Q: What does HSE06 give for rhombohedral Be1 Cu4 S4 Te1 in R3m, #160?
A: The density of states within about 0.2 eV of the Fermi level is 0.441 states/eV per atom.

Q: What does r²SCAN+rVV10 give for amorphous In9Ge10As29Se52 (remark: a learned potential made the glass; its conductivities tend to be high)?
A: The Cahill-Pohl minimum thermal conductivity at 300 K is 0.30 W/(m K), the Cahill-Pohl minimum thermal conductivity at high temperature is 0.31 W/(m K), the longitudinal speed of sound is 2.48 km/s and the transverse speed of sound is 1.34 km/s.

Task: estimate the r²SCAN+rVV10 result for amorphous As19Se81 (remark: a learned potential made the glass).
Answer: electronic dielectric constant 8.05 and static dielectric constant 11.1

Q: What does r²SCAN give for monoclinic Ba1 Ca2 F7 in C2/m, #12?
A: The distance to the valence top of the other spin is 0.19 eV.

Q: What does r²SCAN+rVV10 give for monoclinic As1 Ga3 Se2 Te1 in Cm, #8?
A: The formation energy is -0.53 eV/atom.

Task: estimate the r²SCAN+rVV10 result for TiN(100) [Fm-3m]/SrO(100) [Fm-3m].
Answer: shortest distance across 1.87 Å and interface dipole 1.55 eV

Q: What does HSE06+BSE give for Rb2ClBr in P4/mmm (on the lattice of Cs2ClBr)?
A: The binding energy of the lowest direct exciton is 1.197 eV, the energy of the lowest bright exciton is 4.081 eV and the refractive index at 589 nm with excitons is 1.696.

Task: estimate the r²SCAN + SOC result for tetragonal Ca1 F8 Li2 Pb1 in I-4, #82.
Answer: r2SCAN gap with the coupling 3.77 eV

Task: estimate the r²SCAN result for tetragonal Ag1 Ni1 Te1 in P4/nmm, #129.
Answer: states at the Fermi level per eV per atom of its element (Ag 4d) 0.077, states at the Fermi level per eV per atom of its element (Ni 3d) 0.83, states at the Fermi level per eV per atom of its element (Te 5s) 0.024 and states at the Fermi level per eV per atom of its element (Te 5p) 0.51

Q: What does SevenNet-l3i5 (machine-learned potential) give for K2CdSnS4 in I-42m (remark: without LO-TO splitting)?
A: The highest zone-center phonon is 329 cm-1.

Task: estimate the r²SCAN+rVV10 result for monoclinic F6 Ge2 Zn1 in C2/c, #15.
Answer: hole mass (at 15° from c) 1.0 m_e, hole mass (along b) 2.1 m_e and hole mass (at 15° from the normal to the bc plane) 5.1 m_e

Q: What does HSE06 + SOC give for holes in MgZn3O4 in Pmn21?
A: The Seebeck coefficient at 900 K (doping 1e+18 per cm³) is 829 μV/K, the Seebeck coefficient at 900 K (doping 1e+19 per cm³) is 630 μV/K, the Seebeck coefficient at 900 K (doping 1e+20 per cm³) is 432 μV/K and the Seebeck coefficient at 900 K (doping 1e+21 per cm³) is 238 μV/K.

Q: What does r²SCAN+rVV10 give for CuTe(001) [Pmmn]/InGaN2(010) [Pmc21] [wurtzite (10-10)] (remark: this method failed a lab check: work of separation)?
A: The work of separation is 0.54 J/m².

Q: What does r²SCAN give for μ-Nb6Ni7?
A: The mean Bader basin volume (Nb) is 14.9 Å³ and the mean Bader basin volume (Ni) is 12.7 Å³.

Task: estimate the HSE06 result for F on O's site next to Zr on Al's site in α-Al2O3 in R-3c.
Answer: transition level above valence band (+2/+1) 5.44 eV, transition level below conduction band (+2/+1) 2.67 eV, transition level above valence band (+1/0) 6.49 eV, transition level below conduction band (+1/0) 1.62 eV, transition level above valence band (0/-1) 6.66 eV and transition level below conduction band (0/-1) 1.45 eV

Q: What does r²SCAN+rVV10 with HSE06 band edges give for an InAs(110) [F-43m]/CuGaTe2(110) [I-42d] stack?
A: The valence offset (film less substrate) is -0.18 eV.

Q: What does r²SCAN give for hexagonal Ag3 Ge2 Si1 Y3 in P-62m, #189?
A: The permittivity at 633 nm (ε1) is 9.1 and the permittivity at 633 nm (ε2) is 18.

Q: What does r²SCAN+U give for CaCu2O4 in I41/amd?
A: The volume is 13.0 Å³/atom.

Task: estimate the HSE06 result for LiMgFeO3 in Imm2 (-0.75% uniaxial strain along [001]).
Answer: theoretical band gap 3.41 eV

Q: What does r²SCAN+rVV10 give for C4H8N10O2 in P-1?
A: The electron effective mass is 7.00 m_e.

Task: estimate the r²SCAN+rVV10 result for tetragonal Cl4 O1 U1 in I4/m, #87.
Answer: elastic constant (C16) -1.2 GPa

Task: estimate the r²SCAN result for tetragonal Cu4 Y1 Zr1 in P4/mmm, #123.
Answer: plasma frequency 3.61 eV, rms Fermi velocity 5.06 ×10⁵ m/s, resistivity times mean free path 20.3 ×10⁻¹⁶ Ω m², lowest plasma frequency 2.06 eV, highest plasma frequency 4.17 eV and resistivity times mean free path along best axis 15.2 ×10⁻¹⁶ Ω m²

Q: What does r²SCAN give for BaAgGa2Sn in Imm2?
A: The absorption of a small sphere in water (400 to 700 nm) is 15 μm²/μm³ and the absorption of a small sphere in water (700 to 1350 nm) is 5.9 μm²/μm³.

Q: What does r²SCAN give for triclinic O16 Sn7 Zr1 in P1, #1?
A: The mean electronic relative permittivity is 4.821 and the long-wavelength refractive index (mean over directions) is 2.196.